| Formula | Symmetry | Functional | Root-mean-square displacement of Yb along one axis at 298 K [angstrom] | Root-mean-square displacement of Ir along one axis at 298 K [angstrom] | Root-mean-square displacement of In along one axis at 298 K [angstrom] |
|---|---|---|---|---|---|
| Yb$_{2}$IrIn$_{8}$ | P4/mmm | r2SCAN | 0.088 | 0.083 | 0.100 |